Zr₃CoN (Cmcm) by r²SCAN → bulk modulus 159 GPa
antifluorite Li₂Te (Fm3̄m) by r2SCAN+rVV10 → bulk modulus 28 GPa
In2Al5As6Sb (R3m) by SevenNet-0+D3(BJ) (machine-learned potential) → bulk modulus 62 GPa
Au₂Bi₃ (P6₃/mmc) by r2SCAN+rVV10 → bulk modulus 81 GPa